Calculations on Ru3NiSi8 in R-3m, no. 166 with PET-OMat-S (machine-learned potential) yield a volume of the unit cell (hexagonal axes, Z = 3) of 532.4 Å³. Calculations on AuIn in Pnma, no. 62 with rMS-RPBEl yield a cell volume of 168.7 Å³ and a number of atoms in the cell of 8. Calculations on DyCuPb in F-43m, no. 216 with MACE-MPA-0 (machine-learned potential) yield a unit cell volume (Z = 4) of 283.7 Å³ and a volume per atom of 23.64 Å³. With PBEsol, we obtain for Pb2ZrTaO6 in Fm-3m, no. 225 a volume of the unit cell of 549.5 Å³ and a number of atoms in the cell of 40. With PBEsol+D3(BJ), we obtain for Bi2InO4F in C2/m, no. 12 a volume of the unit cell of 219.7 Å³ and a number of formula units Z of 2. Calculations on Rb2CuTaTe4 in Fddd with r2SCAN+rVV10 yield a conventional cell volume of 2309 Å³, a number of formula units Z of 8 and a volume per atom of 36.08 Å³. Calculations on Pb2SnSSe2 in Imm2, no. 44 with HSE06 yield a unit cell volume of 334.1 Å³ and a number of atoms in the cell of 12. With RPBE, we obtain for Cu2O in Pn-3m a unit cell volume of 82.35 Å³ and a number of atoms in the cell of 6. With r²SCAN, we obtain for Au5Al12Si in C2/m, no. 12 a cell volume V (36 atoms) of 647.3 Å³. With PET-OMAD-S (machine-learned potential), we obtain for MoWSe6 in P4mm, no. 99 (remark: doubtful: it relaxed to a cell whose proportions differ from the given one's by over 8%) a conventional cell volume of 256.7 Å³, a number of atoms in the cell of 8 and a volume per atom of 32.08 Å³. Calculations on Zr2InN in R-3m with PBEsol yield a unit cell volume (hexagonal axes, 12 atoms) of 204.7 Å³. With PET-OMat-S (machine-learned potential), we obtain for TiMoC in I41md, no. 109 a unit cell volume of 155.2 Å³ and a number of formula units Z of 4. With r²SCAN, we obtain for ZrIr2 in Cmmm, no. 65 a unit cell volume of 194.4 Å³ and a number of formula units Z of 4. With PET-OMAD-S (machine-learned potential), we obtain for TaIrSi in Pnma a cell volume of 174.5 Å³ and a number of atoms in the cell of 12. With r2SCAN+U, we obtain for RuTa2O6 in P42/mnm a volume of the unit cell of 209.5 Å³ and a number of atoms in the cell of 18. With MACE-MPA-0 (machine-learned potential), we obtain for V5Mn5Si6 in P31m, no. 157 (remark: not the ground state) a cell volume V of 199.2 Å³, a number of atoms in the cell of 16 and a volume per atom of 12.45 Å³.